DFT results

Q: What does r²SCAN give for intermetallic SrNi2Ga5 (Immm, #71)?
A: The elastic stiffness constant C11 is 156 GPa, the elastic stiffness constant C12 is 58.2 GPa, the elastic stiffness constant C13 is 25.9 GPa, the elastic stiffness constant C22 is 162 GPa, the elastic stiffness constant C23 is 54.5 GPa and the elastic stiffness constant C33 is 133 GPa.

Q: What does r²SCAN give for wurtzite-derived ZnSiN2?
A: The elastic stiffness constant C44 is 120 GPa, the elastic stiffness constant C55 is 102 GPa and the elastic stiffness constant C66 is 134 GPa.

Task: estimate the r²SCAN result for KSb4F13 (I-4, #82).
Answer: elastic stiffness constant C11 35.7 GPa, elastic stiffness constant C12 11.1 GPa, elastic stiffness constant C13 16.1 GPa, elastic stiffness constant C33 49.5 GPa, elastic stiffness constant C44 10.7 GPa and elastic stiffness constant C66 10.6 GPa

Task: estimate the r²SCAN result for Sr2Rh4Sn3Sb (P-4m2).
Answer: elastic stiffness constant C11 143 GPa, elastic stiffness constant C12 68.7 GPa, elastic stiffness constant C13 86.3 GPa, elastic stiffness constant C33 133 GPa, elastic stiffness constant C44 33.7 GPa and elastic stiffness constant C66 31.0 GPa